First-principles data

BaO7Ru2 in Ama2 by r2SCAN meta-GGA → unit cell volume (Z = 4) 529.2 Å³
HfKLaO4 in P4/nmm by revPBE → volume of the unit cell (14 atoms) 231.5 Å³, volume per atom 16.54 Å³
FIrSe2 in R3m by r2SCAN+rVV10 → cell volume V (hexagonal axes, Z = 3) 244.0 Å³, volume per atom 20.33 Å³
SrInAlO4 in Pnma by r2SCAN meta-GGA → unit cell volume (Z = 4) 353.4 Å³
N2Ru2TiW in P4mm by PET-OMat-S (machine-learned potential) → cell volume 72.37 Å³, number of atoms in the cell 6
wulfenite (MoO4Pb) by DFT (PBEsol) → volume of the conventional unit cell 347.5 Å³, number of formula units Z 4
Al2CoPt2 in Imm2 by PET-OMat-S (machine-learned potential) → unit cell volume 141.1 Å³, number of formula units Z 2
AlB2-type B2Lu by B3LYP → unit cell volume 34.26 Å³, number of atoms in the cell 3, volume per atom 11.42 Å³
Pr6MnPt7Cd16 in Fm-3m by DFT (PBE) → cell volume (Z = 4) 2629 Å³
ordered CdS0.6Te0.4 in R3m by r2SCAN meta-GGA → unit-cell volume (hexagonal axes, 30 atoms) 872.5 Å³
AlGaMgSe2Te2 in C2 by DFT (PBEsol) → unit cell volume (Z = 2) 395.4 Å³
As5CdCuSi3 in C2221 by r2SCAN+rVV10 → cell volume V (Z = 4) 866.8 Å³
Cs2CdGeS4 in I-4 by AM05 → volume of the unit cell (16 atoms) 495.8 Å³
Bi2PbS2Te2 in I-4m2 by PET-MAD-S 1.6 (machine-learned potential) → cell volume V 434.1 Å³, number of atoms in the cell 14
Cr3N in P6322 by PET-OMat-S (machine-learned potential) → volume of the unit cell 80.63 Å³, number of formula units Z 2
Ru3Si2 in P-3m1 by SCAN → unit cell volume 68.07 Å³, number of formula units Z 1